| Formula | Space group | Functional | Result |
|---|---|---|---|
| RhCu | Amm2 | AM05 | energy of formation 0.1 eV/atom |
| Y₂ScPt₄Ga₃ | P-4m2 | DFT (r2SCAN) | volume 19 Å³/atom |